First-principles data

Q: What does PET-OMat-S (machine-learned potential) give for Cd2Zn3S3Se2 (R3m)?
A: The unit cell volume (hexagonal axes) is 717.7 Å³ and the number of atoms in the cell is 30.

Task: estimate the GGA-PBEsol result for CsCl-type YTl.
Answer: unit cell volume (2 atoms) 51.90 Å³

Task: estimate the HSE06 hybrid DFT result for Na2HgF4 (C2/m).
Answer: unit cell volume (Z = 2) 213.4 Å³ and volume per atom 15.24 Å³

Task: estimate the r2SCAN meta-GGA result for BaSrGa2F10 (C2).
Answer: unit cell volume 461.8 Å³ and number of formula units Z 2

Task: estimate the GFN1-xTB (tight binding) result for W3MoS2Se6 (Pm).
Answer: unit cell volume 222.2 Å³, number of formula units Z 1 and volume per atom 18.52 Å³

Task: estimate the r2SCAN+rVV10+SOC result for Ta3PbC (Cmcm).
Answer: unit cell volume (20 atoms) 334.7 Å³

Task: estimate the r2SCAN meta-GGA result for Zr3Pd4Si4 (Immm).
Answer: unit cell volume (Z = 2) 355.1 Å³ and volume per atom 16.14 Å³

Task: estimate the r2SCAN+rVV10 result for LaScNi2Ga2 (P-3m1).
Answer: unit cell volume (Z = 1) 108.9 Å³ and volume per atom 18.15 Å³